Simulation summary

SrAl2SnO6 (R32)
functional: rigid-ion Morse (force field)
cell volume (hexagonal axes): 315.4 Å³
number of formula units Z: 3

rhombohedral PbSi<sub>8</sub>C (No. 160)
functional: GFN1-xTB (tight binding)
cell volume V (hexagonal axes, Z = 3): 639.3 Å³

cubic cadmium selenide (No. 216)
functional: LDA
unit cell volume (8 atoms): 221.9 Å³

rhombohedral Cu<sub>3</sub>GeS<sub>3</sub>Cl (No. 160)
functional: r²SCAN
unit cell volume (hexagonal axes): 466.6 Å³
number of atoms in the cell: 24

AgCuF6 (P312)
functional: PET-MAD-S 1.6 (machine-learned potential)
cell volume V: 97.14 Å³
number of atoms in the cell: 8

monoclinic HgBe<sub>4</sub>Te<sub>5</sub> (No. 5)
functional: r²SCAN
conventional cell volume (Z = 4): 992.0 Å³
volume per atom: 24.80 Å³

hexagonal Sc<sub>2</sub>Hf<sub>5</sub>NbN<sub>8</sub> (No. 194)
functional: r²SCAN
conventional cell volume: 364.2 Å³
number of atoms in the cell: 32

rhombohedral Zr<sub>5</sub>C<sub>4</sub>O (No. 166)
functional: GGA-PBEsol
cell volume (hexagonal axes, Z = 3): 378.2 Å³
volume per atom: 12.61 Å³

monoclinic Ag<sub>7</sub>Zn<sub>3</sub> (No. 12)
functional: r²SCAN+D4
unit-cell volume (20 atoms): 321.5 Å³

Bi2NiO5 (P212121)
functional: r²SCAN+U+rVV10
volume of the conventional unit cell (32 atoms): 404.8 Å³
volume per atom: 12.65 Å³

triclinic BaAs<sub>2</sub>Te<sub>2</sub>Se<sub>6</sub> (No. 2)
functional: GGA-PBEsol
unit cell volume: 322.0 Å³
number of atoms in the cell: 11
volume per atom: 29.27 Å³

tetragonal NbIr<sub>2</sub>Pt (No. 123)
functional: GGA-PBEsol
unit cell volume (4 atoms): 59.40 Å³

rhombohedral Y<sub>8</sub>CN<sub>3</sub>S<sub>3</sub> (No. 166)
functional: r²SCAN
cell volume V (hexagonal axes): 846.9 Å³
number of atoms in the cell: 45

LiPbTeF (P4/nmm)
functional: GGA-PBEsol
unit cell volume: 171.0 Å³
number of atoms in the cell: 8
volume per atom: 21.37 Å³

trigonal tellurium (No. 152)
functional: LDA
unit cell volume (3 atoms): 94.28 Å³

cubic Pd<sub>3</sub>In (No. 221)
functional: revPBE
conventional cell volume: 67.75 Å³
number of formula units Z: 1

orthorhombic Hf<sub>3</sub>C<sub>2</sub>N (No. 71)
functional: SevenNet-0 (machine-learned potential)
unit cell volume (12 atoms): 147.2 Å³

Cd3F2Cl4 (I4/mmm)
functional: r²SCAN
volume of the unit cell: 491.0 Å³
number of atoms in the cell: 18
volume per atom: 27.28 Å³

orthorhombic HoRu₂B₂ (Fddd)
functional: r²SCAN
volume of the conventional unit cell: 565.6 Å³
number of formula units Z: 8

CoNiSi2 (P21)
functional: r²SCAN
unit cell volume (Z = 2): 86.08 Å³

monoclinic CaH<sub>2</sub>PbO<sub>2</sub>Br<sub>2</sub> (No. 8)
functional: HSE
volume of the conventional unit cell (16 atoms): 299.7 Å³

CuAl (Pm-3m)
functional: EAM (force field)
conventional cell volume: 27.99 Å³
number of formula units Z: 1

WSn2S6 (P-3m1)
functional: LDA
volume of the conventional unit cell (Z = 1): 178.5 Å³

tetragonal AgAuHgSiTe<sub>4</sub> (No. 82)
functional: r²SCAN
unit-cell volume: 500.1 Å³
number of atoms in the cell: 16
volume per atom: 31.26 Å³

cubic Mg<sub>3</sub>ZnO<sub>4</sub> (No. 221)
functional: WC
volume of the conventional unit cell: 76.68 Å³
number of atoms in the cell: 8

trigonal In<sub>2</sub>SnSTe<sub>2</sub> (No. 156)
functional: MACE-MPA-0 (machine-learned potential)
unit cell volume: 173.3 Å³
number of formula units Z: 1
volume per atom: 28.88 Å³

monoclinic Cs<sub>3</sub>RbAu<sub>2</sub>P<sub>2</sub> (No. 6)
functional: r²SCAN+SOC
unit cell volume (8 atoms): 274.3 Å³

triclinic ZnSiO<sub>3</sub> (zinc metasilicate) (No. 2)
functional: optB88-vdW
unit cell volume: 125.6 Å³
number of formula units Z: 2

CaCo2Si2 (I4/mmm)
functional: BEEF-vdW
unit cell volume: 150.6 Å³
number of atoms in the cell: 10
volume per atom: 15.06 Å³

rhombohedral CsFe(CN)<sub>3</sub> (No. 160)
functional: r²SCAN
cell volume V (hexagonal axes): 374.4 Å³
number of formula units Z: 3

tetragonal GaMoO(PO<sub>4</sub>)<sub>2</sub> (No. 103)
functional: r²SCAN+U
volume of the unit cell: 673.9 Å³
number of atoms in the cell: 52

monoclinic YTaSe₄ (C2/c)
functional: SevenNet-l3i5 (machine-learned potential)
unit cell volume: 609.7 Å³
number of atoms in the cell: 24